formula & symmetry & functional & result \\
\hline
CCl3F3Si & C2/m & SevenNet-l3i5+D3(BJ) (machine-learned potential) & unit-cell volume (Z = 4) 687.9 Å³; volume per atom 21.50 Å³ \\
NaAuO2 & C2/m & GGA-PBE & unit-cell volume 113.5 Å³; number of formula units Z 2 \\
Y3NiAl3Si2 & P-62m & GGA-PBE & unit-cell volume 170.5 Å³; number of formula units Z 1 \\
InPO4 & Imma & r²SCAN & unit-cell volume (72 atoms) 1009 Å³ \\